Calculated properties

Task: estimate the PBEsol+D3 result for CsCd2BO3Cl2 (R32).
Answer: cell volume V (hexagonal axes) 683.0 Å³ and number of atoms in the cell 27

Q: What does r2SCAN give for zinc blende GaSb (F4̄3m, no. 216)?
A: The cell volume V (Z = 4) is 231.0 Å³.

Task: estimate the TPSS result for the mercury lead sulfide HgPb₃S₄ (P4̄3m, no. 215).
Answer: cell volume V 272.6 Å³ and number of formula units Z 1

Q: What does r²SCAN+rVV10 give for ordered Mg₀.₄Cd₀.₂Zn₀.₄S (Cm, no. 8)?
A: The cell volume V (40 atoms) is 864.8 Å³ and the volume per atom is 21.62 Å³.